Crystal & Method & Remark & Result \\
\hline
tetragonal PdSe(110) covered by rhombohedral Bi$_2$Se$_3$(0001) & r2SCAN+rVV10 & - & W$_{sep}$ 0.18 J m⁻²; shortest interatomic distance across the interface 3.03 Å; interfacial dipole shift -0.16 eV \\
cubic PbSe(100) covered by cubic Li$_2$AgSb(100) & r2SCAN+rVV10 & - & W$_{sep}$ 0.674 J m⁻²; shortest interatomic distance across the interface 2.47 Å; interfacial dipole shift -0.546 eV \\
TiO$_2$(110) (P4$_2$/mnm) covered by trigonal La$_2$O$_3$(0001), coincidence cell 2 & r2SCAN+rVV10 & - & W$_{sep}$ 1.59 J m⁻²; shortest interatomic distance across the interface 1.78 Å; interfacial dipole shift -1.07 eV \\
cubic Si(110) covered by monoclinic MgV$_2$O$_6$(001) & r2SCAN+rVV10 & - & W$_{sep}$ 0.80 J m⁻²; shortest interatomic distance across the interface 1.73 Å; interfacial dipole shift -0.24 eV \\
Pm-3m RuAl(110) on Im-3m V(110) & r2SCAN+rVV10 & - & W$_{sep}$ 6.20 J m⁻²; shortest interatomic distance across the interface 2.48 Å; contact potential difference Φ(film) − Φ(substrate) -0.158 eV \\
cubic ZrO$_2$(110) covered by tetragonal InGaP$_2$(100) [zincblende (110)] & r2SCAN+rVV10 & - & W$_{sep}$ 0.92 J m⁻²; shortest interatomic distance across the interface 1.82 Å; interfacial dipole shift 2.53 eV \\
Fm-3m Pt(111) on Pm-3m PdCu3(111), fit 2 & r2SCAN+rVV10 & - & W$_{sep}$ 3.85 J m⁻²; shortest interatomic distance across the interface 2.44 Å; contact potential difference Φ(film) − Φ(substrate) 0.821 eV \\
chalcopyrite MgGeAs$_2$(110) covered by hexagonal WS$_2$(0001) & r2SCAN+rVV10 & - & W$_{sep}$ 0.24 J m⁻²; shortest interatomic distance across the interface 3.00 Å; interfacial dipole shift -0.06 eV \\
Mg(0001) on Ti-ended Ti2SnC(0001) (211 MAX structure) & r2SCAN+rVV10 & - & W$_{sep}$ 2.61 J m⁻²; work of adhesion W$_{ad}$ (at most 2γ_metal) 1.33 J m⁻²; contact angle 0 °; interfacial distance 2.62 Å \\
cubic Lu$_2$Ti$_2$O$_7$(110) covered by cubic Rb$_2$SnCl$_6$(110) & r2SCAN+rVV10 & - & W$_{sep}$ 0.552 J m⁻²; shortest interatomic distance across the interface 2.82 Å; interfacial dipole shift 0.333 eV \\
Ag(111)/HfO$_2$(111) (baddeleyite type) interface & r2SCAN+rVV10 & this method failed a lab check: a work of adhesion's change between two substrates & W$_{sep}$ 0.69 J m⁻²; work of adhesion W$_{ad}$ (at most 2γ_metal) 0.69 J m⁻²; contact angle 116 ° \\
Pm-3m FeCo(110) on P63/mmc Zr2InN(0001) & r2SCAN+rVV10 & - & W$_{sep}$ 4.55 J m⁻²; shortest interatomic distance across the interface 2.51 Å; contact potential difference Φ(film) − Φ(substrate) 0.41 eV \\
cubic GaP(110) covered by tetragonal ZnGeP$_2$(110) & r2SCAN+rVV10 & - & W$_{sep}$ 2.04 J m⁻²; shortest interatomic distance across the interface 2.33 Å; interfacial dipole shift 0.0729 eV \\
trigonal CaMg$_2$Bi$_2$(0001) covered by TaN(10-10) (P-6m2), coincidence cell 2 & r2SCAN+rVV10 & this method failed a lab check: work of separation & W$_{sep}$ 0.912 J m⁻² \\
CuZn(110) on NiSi(011) (MnP structure) & r2SCAN+rVV10 & - & W$_{sep}$ 2.71 J m⁻²; work of adhesion W$_{ad}$ (at most 2γ_metal) 2.71 J m⁻²; contact angle 47 °; interfacial distance 1.73 Å \\
orthorhombic Ag2BaSnSe4 (010) grown on rhombohedral KPrS2 (0001) & r2SCAN+rVV10 & - & W$_{sep}$ 0.231 J m⁻²; shortest interatomic distance across the interface 3.31 Å; interfacial dipole shift 1.68 eV \\
Pt$_3$Sn(111)/rock salt-type NaF(001) interface & r2SCAN+rVV10 & this method failed a lab check: a work of adhesion's change between two substrates & W$_{sep}$ 0.48 J m⁻²; work of adhesion W$_{ad}$ (at most 2γ_metal) 0.48 J m⁻²; contact angle 136 ° \\
RhSe bilayer & r2SCAN+rVV10 & this method failed a lab check: work of separation & work of separation W$_{sep}$ 0.532 J m⁻² \\
zinc-blende BN(100) covered by monoclinic ZrSe$_3$(001) & r2SCAN+rVV10 & - & W$_{sep}$ 0.478 J m⁻²; shortest interatomic distance across the interface 2.02 Å; interfacial dipole shift 0.170 eV \\
cubic LaH$_2$(111) covered by hexagonal C(0001) & r2SCAN+rVV10 & - & W$_{sep}$ 0.678 J m⁻²; shortest interatomic distance across the interface 2.64 Å; contact potential difference Φ(film) − Φ(substrate) 1.62 eV \\
cubic Ge(100) covered by β-BeO$_2$H$_2$(001) & r2SCAN+rVV10 & - & W$_{sep}$ 0.528 J m⁻²; shortest interatomic distance across the interface 2.04 Å; interfacial dipole shift -0.820 eV \\
tetragonal La$_2$Pd$_2$O$_5$(100) covered by orthorhombic Cu$_2$GeTe$_3$(010) & r2SCAN+rVV10 & this method failed a lab check: work of separation & W$_{sep}$ 0.788 J m⁻² \\
MoSi2-type OsAl$_2$(001) covered by cubic TiW(100) [bcc (100)] & r2SCAN+rVV10 & this method failed a lab check: work of separation & W$_{sep}$ 4.70 J m⁻² \\
P-3m1 Ba5Ta4O15(0001) on P63/mmc InGaO3(0001) & r2SCAN+rVV10 & - & W$_{sep}$ 0.26 J m⁻²; shortest interatomic distance across the interface 2.96 Å; interfacial dipole shift 0.80 eV \\